DFT results

Crystal	Functional	O p character of the valence band edge [%]
nadorite (PbSbO2Cl)	r²SCAN	44